Simulation summary

| formula | space group | theory | result |
|---|---|---|---|
| Cd1 Cu2 S1 Se3 Sn1 | Cm, #8 | GGA-PBEsol | S-wave velocity of the polycrystalline material 1.994 km/s; Debye temperature from elastic constants 234.2 K |
| S1 Se2 Sn4 Te1 | C2/m, #12 | HSE | volume 28 Å³ per atom |
| Ge4As2Te7(0001) (R-3m) deposited on MgB9N(10-11) (R-3m) | - | r²SCAN+rVV10 | ideal work of separation (W_sep) 1.23 J/m2; shortest film–substrate distance 2.30 Å; interfacial dipole -0.349 eV |
| Fe3 Ti4 V1 | P4/mmm, #123 | r²SCAN | per-atom electron population of the occupied Ti(3d) states 2.9; occupied Ti 3d band centre relative to E_F -2.18 eV; per-atom electron population of the occupied V(3d) states 3.9; occupied V 3d band centre relative to E_F -1.64 eV; per-atom electron population of the occupied Fe(3d) states 7.0; occupied Fe 3d band centre relative to E_F -2.00 eV |
| As1 Co1 Cu1 O5 | P-1, #2 | r²SCAN+U+rVV10 | formation energy per atom -1.2 eV per atom |
| Be1 Hg3 Te4 | I-42m, #121 | r²SCAN and r²SCAN+rVV10 | high-frequency dielectric constant 11.6; ε_ionic 7.59; RI 3.41; Δn 0.088; electronic zero-frequency reflectivity R(0) 0.299; electronic dipole polarizability 46.2 Å³ per formula unit |
| LuNiBC | P4/nmm | r²SCAN | elastic constant C11 315 GPa; elastic constant C12 105 GPa; elastic constant C13 110 GPa; elastic constant C33 319 GPa; elastic constant C44 88.5 GPa; elastic constant C66 154 GPa |
| Fr2 O2 Pt1 | I4/mmm, #139 | r²SCAN+rVV10 | electron mass m* in the basal (ab) plane 28 m0 |